DFT results

formula & symmetry & case & method & remark & result \\
\hline
monoclinic Rh1 Si2 Ti2(100) surface & C2/m & d_slab = 8.6 Å & LDA & doubtful: it includes the strain energy of another functional's geometry & surface energy γ 2.54 J m⁻² \\
La2RuAu3Al4 & P-4m2 & - & r2SCAN & - & main component V_zz of the EFG tensor at La 3.54 ×10²¹ V/m²; asymmetry parameter η of the La EFG tensor 0.06; unsigned quadrupole coupling constant (QCC) of La 17.6 MHz; highest pure quadrupole resonance frequency of lanthanum 3.77 MHz; asymmetry parameter η of the Ru EFG tensor 0.00 \\
orthorhombic Al4 Ba1 O8 Sr1 & Imm2 & - & r2SCAN & - & calculated energy band gap 5.13 eV \\
monoclinic Br6 Ho1 Sb1 & C2 & - & r2SCAN+rVV10 & 4f levels left out & E above hull 9 meV atom⁻¹; crystal density 4.71 g/cm³; formation energy E_f calculated with spin–orbit coupling (SOC) -1.378 eV atom⁻¹ \\
monoclinic Bi1 Cu1 F5 & C2/c & - & r2SCAN+U & - & n(F 2p) per atom summed over filled states 5.7; band center ε_2p − E_VBM of occupied F states -2.93 eV \\
monoclinic ZrO2 & P21/c & Al on Zr's site next to La on Zr's site & PBE0 & the host may rearrange around Al_Zr–La_Zr(0) & E(0/2-) - E_VBM 2.04 eV \\
Ti2P & P-62m & - & r2SCAN & - & resistivity ρ_a at T = 300 K 130 micro-ohm cm; ρ (I ∥ c) at 300 K 200 micro-ohm cm \\
hexagonal Al7 Ca6 Ir5 & P63/mcm & - & r2SCAN & - & average volume per atom 18.6 Å³/atom \\
trigonal Cl8 Co2 Li1 Tl3 & P-3m1 & - & r2SCAN+U+rVV10 & - & mean atoms-in-molecules (AIM) basin volume for Li 3.6 Å^3; mean atoms-in-molecules (AIM) basin volume for Tl 31.5 Å^3; mean atoms-in-molecules (AIM) basin volume for Co 12.4 Å^3; mean atoms-in-molecules (AIM) basin volume for Cl 30.5 Å^3 \\
trigonal Be1 Ca1 O2 & P3121 & - & r2SCAN & - & formation energy -3.06 eV atom⁻¹ \\
tetragonal Cr3 Mn4 & I4/mmm & - & optPBE-vdW & - & DOS within ~0.2 eV of E_F 1.307 states/eV per atom \\
rhombohedral O24 P6 Ti3 V2 W1 & R3 & - & r2SCAN+U and HSE06 & - & ω_LO,max 1224 cm^-1 \\